First-principles data

DFT-PBEsol gives CoCu (P-6m2) a unit cell volume of 21.80 Å³ and a number of atoms in the cell of 2.
DFT-r2SCAN gives PbSbO2Br (Cmcm) a unit cell volume of 403.5 Å³ and a number of formula units Z of 4.
non-SCC DFTB (tight binding) gives α-cristobalite SiO2 (P41212) a unit cell volume (12 atoms) of 162.2 Å³.
EAM (force field) predicts that Al5Ta (P6322) has a unit cell volume of 201.6 Å³ and a number of atoms in the cell of 12.
DFT-r2SCAN gives NbPtGa (P-62m) a unit cell volume of 144.4 Å³ and a number of formula units Z of 3.
DFT-PBEsol predicts that Co4Pd (I4/mmm) has a unit cell volume (10 atoms) of 113.0 Å³.
SCAN+rVV10 predicts that AgCo2Y (P4/mmm) (remark: doubtful: it relaxed to a cell whose proportions differ from the given one's by over 8%) has a unit cell volume of 66.82 Å³ and a number of atoms in the cell of 4.
DFT-PBEsol predicts that AsCa2Cu2Sb (Imma) has a unit cell volume of 493.2 Å³ and a number of atoms in the cell of 24.
DFT-r2SCAN predicts that NTaTi3 (Pm-3m) has a unit cell volume (Z = 1) of 72.20 Å³.
DFT-r2SCAN predicts that Hg5Zn2Te7 (I-4m2) has a unit cell volume (Z = 2) of 935.5 Å³ and a volume per atom of 33.41 Å³.
MACE-MPA-0 (machine-learned potential) predicts that Al2AsIn2PSb2 (Pmm2) has a unit cell volume of 228.0 Å³ and a number of formula units Z of 1.
DFT-PBEsol gives tetragonal scheelite bismuth orthovanadate a unit cell volume of 302.3 Å³ and a number of formula units Z of 4.
r²SCAN+U predicts that CoCu2O7Sr2Y (Fmmm) has a unit cell volume of 1342 Å³, a number of atoms in the cell of 104 and a volume per atom of 12.90 Å³.
DFT-r2SCAN predicts that Cs2CuSTe3V (P-1) has a unit cell volume of 1167 Å³ and a number of atoms in the cell of 32.
r²SCAN+rVV10 predicts that Ac2PbSe (P4/mmm) has a unit cell volume of 144.6 Å³, a number of formula units Z of 1 and a volume per atom of 36.16 Å³.
DFT-r2SCAN predicts that HgMg3Se3Te (Imm2) has a unit cell volume of 917.6 Å³ and a number of formula units Z of 4.
DFT-PBEsol predicts that Ba2CuWO6 (Fm-3m) has a unit cell volume (Z = 4) of 528.4 Å³.
r²SCAN+rVV10 gives BrI2NbO (C2) a unit cell volume (20 atoms) of 595.4 Å³.
DFT-HSE06 gives CaNi2GaSi (I4mm) a unit cell volume (10 atoms) of 161.5 Å³.
DFT-r2SCAN predicts that B3Ca2H13 (I-4m2) has a unit cell volume of 298.8 Å³ and a number of atoms in the cell of 36.
r²SCAN+rVV10 predicts that C12H14B2F8N2 (P21/c) has a unit cell volume of 668.8 Å³, a number of atoms in the cell of 76 and a volume per atom of 8.800 Å³.
r²SCAN+U gives O6Sr2TaTi (P4/mmm) a unit cell volume (10 atoms) of 126.8 Å³.
rigid-ion Morse (force field) predicts that Cu2O2Sr (I41/amd) (remark: doubtful: it relaxed to a cell whose proportions differ from the given one's by over 8%) has a unit cell volume of 273.5 Å³, a number of atoms in the cell of 20 and a volume per atom of 13.68 Å³.
DFT-r2SCAN predicts that ScTi5 (P-62m) has a unit cell volume of 109.7 Å³, a number of formula units Z of 1 and a volume per atom of 18.29 Å³.
rev-vdW-DF2 predicts that Cu2HfSe3 (P21/m) has a unit cell volume of 256.3 Å³ and a number of formula units Z of 2.
DFT-PBEsol gives ZnMn3Te4 (R3m) (remark: not the ground state) a unit cell volume (hexagonal axes) of 717.7 Å³, a number of formula units Z of 3 and a volume per atom of 29.90 Å³.
DFT-r2SCAN gives CoNi3Si4 (Pm) a unit cell volume of 94.32 Å³ and a number of formula units Z of 1.
r²SCAN+rVV10 predicts that lanthanum metal (La) (I-43m) has a unit cell volume of 2046 Å³ and a number of atoms in the cell of 58.
MACE-MPA-0 (machine-learned potential) predicts that I2Li6OS (Fm-3m) has a unit cell volume of 703.1 Å³, a number of formula units Z of 4 and a volume per atom of 17.58 Å³.
DFT-PBEsol predicts that Ag2CaCrO5 (I4/mcm) has a unit cell volume (Z = 4) of 492.8 Å³.
DFT-PBEsol predicts that AsRh4Sb (R-3m) has a unit cell volume (hexagonal axes, 18 atoms) of 296.6 Å³.
optB88-vdW gives Al2SeS (R3m) a unit cell volume (hexagonal axes, 12 atoms) of 284.2 Å³ and a volume per atom of 23.68 Å³.